Crystal	Symmetry	Method	Result
matlockite-type EuBrF	-	r2SCAN meta-GGA	principal component of the electric field gradient at the europium site 5.15 ×10²¹ V/m²; quadrupole asymmetry parameter for europium 0.00; modulus of the europium nuclear quadrupole coupling e²Qq/h 112 MHz; highest ν<sub>NQR</sub>(Eu) 33.7 MHz; principal component of the electric field gradient at the bromine site -2.81 ×10²¹ V/m²; quadrupole asymmetry parameter for bromine 0.00
NH<sub>4</sub>NiGa<sub>2</sub>(PO<sub>4</sub>)<sub>3</sub>·2H<sub>2</sub>O	C2/c	r2SCAN+U	principal component of the electric field gradient at the nitrogen site -0.98 ×10²¹ V/m²; quadrupole asymmetry parameter for nitrogen 0.83; modulus of the nitrogen nuclear quadrupole coupling e²Qq/h 0.485 MHz; highest ν<sub>NQR</sub>(N) 0.465 MHz; principal component of the electric field gradient at the nickel site 0.49 ×10²¹ V/m²; quadrupole asymmetry parameter for nickel 0.75
LaMnFeC<sub>2</sub>	I-4m2	r2SCAN meta-GGA	principal component of the electric field gradient at the lanthanum site -18.4 ×10²¹ V/m²; quadrupole asymmetry parameter for lanthanum 0.00; modulus of the lanthanum nuclear quadrupole coupling e²Qq/h 91.8 MHz; highest ν<sub>NQR</sub>(La) 19.7 MHz; principal component of the electric field gradient at the manganese site 4.14 ×10²¹ V/m²; quadrupole asymmetry parameter for manganese 0.00
BaCuOsO<sub>5</sub>	C2/c	r2SCAN+U	principal component of the electric field gradient at the barium site 13.2 ×10²¹ V/m²; quadrupole asymmetry parameter for barium 0.61; modulus of the barium nuclear quadrupole coupling e²Qq/h 75.3 MHz; highest ν<sub>NQR</sub>(Ba) 39.9 MHz; principal component of the electric field gradient at the copper site -2.21 ×10²¹ V/m²; quadrupole asymmetry parameter for copper 0.08